{"formula": "Cs3RbLi2P2", "sg": "Pm, no. 6", "xc": "HSE06", "enthalpy of formation [eV per atom]": -0.38}
{"formula": "BiTeO4", "sg": "C2, no. 5", "xc": "r2SCAN", "constant-volume specific heat (Cv, 298 K) [J/(g K)]": 0.295}